Calculated properties

Task: estimate the r2SCANh result for barium divanadate (P-1).
Answer: ε(0) 10.0
As measured, it has a static permittivity of 7 (ceramic, microwave frequency).

Q: What does DFT-r2SCAN give for CaZrPd2 (P4/mmm)?
A: The DOS at the Fermi level is 0.63 per eV per atom.

Task: estimate the DFT-r2SCAN result for the (10-11) TmMn2 surface (P63/mmc) (top layer Tm, then Tm and 2 Mn and, on the other side, top layer Mn, then Mn and TmMn).
Answer: mean specific surface energy 1.63 J/m^2 and isotropic part of the mean tensile surface stress 0.8 N/m

Task: estimate the DFT-PBEsol result for the (21-30) nickel monoboride surface (P63/mmc) (nonmagnetic calculation) (remark: perhaps lowered by a distortion).
Answer: surface energy 0.93 J/m^2

Task: estimate the DFT-r2SCAN result for Gd2ZrO5 (Cmcm) (T = 300 K).
Answer: κL 9.0 W/(m K), isotopically pure κph 9.1 W/(m K), lattice thermal conductivity at a crystallite size of 100 nm 5.4 W/(m K), lattice component of thermal diffusivity 4.4 mm²/s, constant-volume heat capacity 2.07 MJ/(m³ K) and anharmonic phonon linewidth as a percentage of phonon frequency (weighted by heat capacity) 2.1

Q: What does DFT-r2SCAN give for the (102) surface of BaAgSeF (P4/nmm)?
A: The surface energy is 0.45 J/m^2.

Task: estimate the DFT-HSE06 result for BiCuO2 (P21/m).
Answer: calculated smallest valence-to-conduction band separation at the same k-point 2.22 eV, calculated Eg^SOC 1.75 eV and calculated spin-orbit-corrected direct band-gap energy 2.14 eV

Q: What does DFT-r2SCAN give for Ba3Lu2OsO9 (P-3m1)?
A: The ΔEf is -2.92 eV/atom.

Task: estimate the DFT-r2SCAN result for Pt15TcS16 (I-4).
Answer: calculated density 10.59 g/cm³ and atomization energy per atom 4.80 eV/atom

Q: What does DFT-r2SCAN give for Li2AgIn2AlTe6 (I-42d)?
A: The net magnetization is 0.00 μB/atom.

Q: What does DFT-HSE06 give for the (010) surface of Ba3Si2As4 (C2/c) (ending in Ba over Ba and 2 As, from the bulk band edges)?
A: The surface electron affinity is 2.21 eV.

Task: estimate the DFT-r2SCAN result for pentacopper silicide (Cmmm).
Answer: L* (CIELAB colour) 81, a* (CIELAB colour) 6, yellowness (b*) 11 and CIE 1976 a,b chroma 12

Task: estimate the r2SCAN+SOC result for Rh2CrIn (I4/mmm).
Answer: Rh orbital moment for magnetization along [0 1 0.05] 0.017 μ_B and orbital contribution to the Rh magnetic moment with spins oriented along the a axis 0.004 μ_B

Task: estimate the r2SCAN with HSE06 band edges result for Al on As's site in wurtzite AlAs (P63mc).
Answer: (−/2−) CTL above the VBM 1.62 eV and (−/2−) CTL below the CBM 0.77 eV

Task: estimate the r2SCAN+rVV10 result for CuHgSBr (Pmma).
Answer: modulus of the sulfur nuclear quadrupole coupling e²Qq/h 14.6 MHz and highest NQR transition frequency for S 7.52 MHz

Task: estimate the DFT-r2SCAN result for La2Pt6CuB (R-3m).
Answer: imaginary part of the interband dielectric function at 3 eV 12 and imaginary part of the interband dielectric function at 5 eV 8.5

Q: What does DFT-r2SCAN give for terlinguaite (Hg2OCl) (remark: without LO-TO splitting)?
A: The maximum zone-center phonon frequency (no LO-TO splitting) is 552 1/cm.

Q: What does r2SCAN+rVV10 give for MgI2(0001)/ferroelectric orthorhombic ZrO2(100)?
A: The ideal work of separation (W_sep) is 0.267 J/m^2, the shortest nearest-neighbour distance across the interface is 3.34 angstrom and the dipole potential step across the interface is -0.415 eV.

Task: estimate the r2SCAN+rVV10 result for the 119Sn Mössbauer spectrum of Li2SnBr4 (C2/m).
Answer: δIS (Sn, rel. to CaSnO3 or SnO2) 4.27 mm/s, ΔEQ(Sn) -0.21 mm/s, electric field gradient (EFG) Vzz at tin nuclei 2.50 ×10²¹ V/m² and electric field gradient asymmetry η at the tin nucleus 0.09

Task: estimate the r2SCAN+rVV10 result for Rb2SnBr5Cl (I4mm).
Answer: occupied Br 4p band centre relative to the VBM -1.37 eV, Cl 3p electron count per atom (filled states) 5.5 and occupied Cl 3p band centre relative to the VBM -1.87 eV

Task: estimate the r2SCAN+SOC result for conduction-band electrons in ordered GaAs0.875P0.125 (F-43m).
Answer: S at carrier concentration 1e+18 cm⁻³ and T = 300 K -158 μV/K, S at carrier concentration 1e+19 cm⁻³ and T = 300 K -51 μV/K and S at carrier concentration 1e+20 cm⁻³ and T = 300 K -87 μV/K

Task: estimate the DFT-r2SCAN result for La2CuAl7 (P4mm).
Answer: average La Bader charge 1.34 e, average Cu Bader charge -2.09 e and average Al Bader charge -0.08 e

Task: estimate the DFT-r2SCAN result for the (110) surface of LaMnSbO (P4/nmm) (ending in half a plane of MnO over LaSb, from the bulk band edges).
Answer: surface electron affinity 3.13 eV

Task: estimate the DFT-r2SCAN result for BaPt4As6 (C2/c) (remark: without LO-TO splitting).
Answer: maximum zone-center phonon frequency (no LO-TO splitting) 277 1/cm

Task: estimate the DFT-r2SCAN result for Mo3Pd2N (P4132).
Answer: mean phonon frequency ⟨ω⟩ for Mo atoms 181 1/cm, mean phonon frequency ⟨ω⟩ for Pd atoms 176 1/cm and mean phonon frequency ⟨ω⟩ for N atoms 494 1/cm

Task: estimate the DFT-r2SCAN result for Cr2VTe4 (C2/m).
Answer: shear modulus G 32 GPa and Young's modulus (Y) 80 GPa

Task: estimate the DFT-r2SCAN result for Pt2HfAl (P63/mmc).
Answer: C_abs/V of a small sphere in water (400–700 nm) 11 μm²/μm³ and C_abs/V of a small sphere in water (700–1350 nm) 6.8 μm²/μm³

Task: estimate the r2SCAN+rVV10 with HSE06 band edges result for an As substitutional on Se in Sr2Ge2Se5 (P21/c) (Wyckoff site 4e at 0.1, 0.09, 0.94, growth conditions giving the lowest defect formation energy) (remark: further charges may be stable).
Answer: defect formation energy at mid-gap 0.93 eV

Task: estimate the DFT-HSE06 result for the (111) surface of Ni8N (Fm-3m) (8.2 Å film).
Answer: net magnetization 0.71 μB/atom

Q: What does r2SCAN+rVV10 with HSE06 band edges give for Cl on O's site in PtOF2 (Pca21) (in equilibrium with the phases into which the crystal would decompose) (remark: further charges may be stable)?
A: The defect formation energy at mid-gap is 2.56 eV.

Q: What does r2SCAN+SOC give for Ba2CrH6 (Fm-3m)?
A: The orbital contribution to the Cr magnetic moment with spins oriented along the a axis is -0.021 μ_B.

Task: estimate the r2SCAN with HSE06 band edges result for a Sn substitutional on In in Y2ScInS6 (R3).
Answer: (+/0) CTL above the VBM 1.72 eV, (+/0) CTL below the CBM 0.93 eV, (0/−) CTL above the VBM 1.75 eV and (0/−) CTL below the CBM 0.90 eV